We ran PBEsol on Cd3HgS2Se2 [R-3m] and found that its N(E) within ~0.2 eV of E_F is 0.332 states/eV per atom. We ran vdW-DF-C09 on MgLuAu2Zn2 [P-3m1] and found that its N(E) within ~0.2 eV of E_F is 0.409 states/eV per atom. When Ba2AgCu [R3m] (ε_biax = -2% in the (11-20) plane) is calculated with PBEsol, the N(E) within ~0.2 eV of E_F is 0.669 states/eV per atom, the average band velocity magnitude at E_F is 3.749 10⁵ m/s, the strain energy E_s is 3.017 meV atom⁻¹ and the average of the two in-plane principal stresses (tension taken as positive) is -0.662 GPa. When MnPtNi2 [P4/mmm] is calculated with PBEsol, the N(E) within ~0.2 eV of E_F is 1.074 states/eV per atom, the spin polarization near E_F is 17.83 %, the polycrystalline shear modulus in the Voigt-Reuss-Hill approximation is 103.4 GPa, the isotropic Young's modulus in the Voigt–Reuss–Hill (VRH) scheme is 267.0 GPa, the elastic modulus C11 is 300.5 GPa and the elastic modulus C12 is 177.7 GPa. We ran HISS on Ta2RhSi2 [P4/mbm] and found that its N(E) within ~0.2 eV of E_F is 0.399 states/eV per atom. When LaNb2Al4 [I4/mmm] is calculated with HSE06, the N(E) within ~0.2 eV of E_F is 0.620 states/eV per atom, the polycrystalline shear modulus in the Voigt-Reuss-Hill approximation is 71.97 GPa, the isotropic Young's modulus in the Voigt–Reuss–Hill (VRH) scheme is 177.7 GPa, the elastic modulus C11 is 204.5 GPa, the elastic modulus C12 is 82.93 GPa and the elastic modulus C13 is 58.65 GPa. When TaNiCuAl [F-43m] is calculated with PBEsol, the N(E) within ~0.2 eV of E_F is 0.481 states/eV per atom, the average band velocity magnitude at E_F is 4.394 10⁵ m/s, the polycrystalline shear modulus in the Voigt-Reuss-Hill approximation is 59.31 GPa, the isotropic Young's modulus in the Voigt–Reuss–Hill (VRH) scheme is 161.4 GPa, the elastic modulus C11 is 232.5 GPa and the elastic modulus C12 is 173.4 GPa. When Ag2CuInS4 [I-4] is calculated with PBEsol, the N(E) within ~0.2 eV of E_F is 0.687 states/eV per atom, the polycrystalline shear modulus in the Voigt-Reuss-Hill approximation is 12.18 GPa, the isotropic Young's modulus in the Voigt–Reuss–Hill (VRH) scheme is 34.63 GPa, the elastic modulus C11 is 82.40 GPa, the elastic modulus C12 is 72.81 GPa and the elastic modulus C13 is 68.36 GPa. We ran BLYP on BaRu2SbP [I4mm] (in the BaRu2AsP lattice) and found that its N(E) within ~0.2 eV of E_F is 0.392 states/eV per atom. We ran HSE06 on Mg4MnPd5 [P4/mmm] (remark: not the ground state; doubtful) and found that its N(E) within ~0.2 eV of E_F is 0.280 states/eV per atom. When VMnFeIn [F-43m] is calculated with LDA, the N(E) within ~0.2 eV of E_F is 0.748 states/eV per atom, the average band velocity magnitude at E_F is 1.827 10⁵ m/s, the spin polarization near E_F is -72.79 % and the largest local spin magnetic moment μ_spin is 0.744 Bohr magnetons. When La4Ag2PbGa [R-3m] is calculated with optB88-vdW, the N(E) within ~0.2 eV of E_F is 0.985 states/eV per atom.